Computed values

compound & space group & theory & remark & result \\
\hline
Cd3ZnSeTe3 & Cm & HSE & - & unit-cell volume 512.8 Å³; number of atoms in the cell 16; volume per atom 32.05 Å³ \\
F6 Fe1 K1 Ni1 & P4₂/mmc & GGA-PBE & - & unit-cell volume (Z = 2) 253.4 Å³; volume per atom 14.08 Å³ \\
Al3PAsSb & C2221 & GGA-PBEsol & - & unit-cell volume 574.2 Å³; number of formula units Z 4; volume per atom 23.93 Å³ \\
spinel FeV₂O₄ & - & revPBE+D3 & D3 may have made this false & unit-cell volume 580.7 Å³; number of atoms in the cell 56 \\
Pd1 Sb2 & Pa3̄ & r²SCAN & - & unit-cell volume (Z = 4) 277.8 Å³ \\
NbMo & C2/m & vdW-DF & - & unit-cell volume (12 atoms) 208.5 Å³ \\
Co1 Pd2 & Cmcm & GGA-PBEsol & - & unit-cell volume 160.7 Å³; number of formula units Z 4 \\
C₁₀H₁₆ClN₂S₄Sb & P1̄ & r2SCAN+rVV10 & - & unit-cell volume 756.8 Å³; number of formula units Z 2 \\
Ir2 V1 Zn1 & P4/mmm & PET-OMat-S (machine-learned potential) & - & unit-cell volume 56.37 Å³; number of atoms in the cell 4; volume per atom 14.09 Å³ \\
Pd1 Pt1 Te2 & P3̄m1 & GGA-PBE & - & unit-cell volume (Z = 1) 88.48 Å³ \\
Ca1 P2 Sr2 & Cmc2₁ & r2SCAN+rVV10 & - & unit-cell volume 593.8 Å³; number of formula units Z 4 \\
Ni1 Ta7 & Im3̄m & BEEF-vdW & - & unit-cell volume 279.3 Å³; number of formula units Z 2 \\